First-principles data

| compound | space group | system | theory | remark | result |
|---|---|---|---|---|---|
| In3HfSc2 | P4/mmm | - | DFT (r2SCAN) | - | atomic volume 21.9 Å³ per atom |
| AuTaTiC | R3m | - | DFT (r2SCAN) | - | number of 2p electrons per carbon atom in filled states 3.3; barycentre of the filled part of the C 2p band referenced to the Fermi energy -4.47 eV |
| glassy SiSrON (35.8 at.% Si, 2.3 at.% Sr, 37.7 at.% O and 24.1 at.% N) | - | - | DFT (r2SCAN) | a learned potential made the glass | total dielectric constant (electronic + ionic) 6.050 |
| Al3Ru6Nb2Ti | I4/mmm | neutral Ru monovacancy (next to 4 Al and 4 Nb), simulation box of 24 atoms | DFT (r2SCAN) | - | mean outward NN displacement Δr around the defect -0.021 Å; largest host-atom relaxation distance 0.058 Å |
| vacancy-ordered double perovskite Cs2TeBr6 | - | valence-band holes | r2SCAN with spin–orbit coupling | - | Seebeck coefficient (1e+18 cm⁻³ doping, 900 K) 755 μV/K; Seebeck coefficient (1e+19 cm⁻³ doping, 900 K) 557 μV/K; Seebeck coefficient (1e+20 cm⁻³ doping, 900 K) 357 μV/K; Seebeck coefficient (1e+21 cm⁻³ doping, 900 K) 151 μV/K |
| C16H20Co3N14O12 | P-1 | - | r2SCAN+rVV10 | - | C45 -1.4 GPa; C46 -2.8 GPa; C56 -0.2 GPa |
| ZnNi4Fe3 | Pmmm | - | DFT (r2SCAN) | - | Zn magnetic moment -0.05 μ_B |
| glassy ZrO (atomic ratio Zr:O = 33.3:66.7) | - | Li interstitial defect, site average | hybrid DFT (HSE06) | this method missed its lab check; a learned potential made the glass; only 1 of 6 sites gave a value | vertical transition level (0 → +1) relative to the valence band maximum 3.48 eV; energy separation from the vertical 0 → +1 level up to the conduction band edge 1.50 eV |
| MnCaRbCl6 | C2 | - | r2SCAN+U+rVV10 | - | energy above the convex hull 67 meV atom⁻¹; density 2.40 g cm⁻³ |
| film of Fm-3m Rb2PtCl6(111) on P-3m1 MgCl2(0001) | - | - | r2SCAN+rVV10 | - | work per unit area to separate the interface into two free surfaces 0.199 J m-2; closest atomic contact across the interface 3.63 Å; interface dipole potential 0.145 eV |
| Ga3PtSr3 | C2/m | - | DFT (r2SCAN) | - | bulk modulus K 42 GPa |
| Ir4RhNb5 | P4/mmm | - | DFT (r2SCAN) | - | partial DOS of Nb 4d states at EF per eV and Nb atom 0.94; partial DOS of Rh 4d states at EF per eV and Rh atom 0.44; partial DOS of Ir 5d states at EF per eV and Ir atom 0.40 |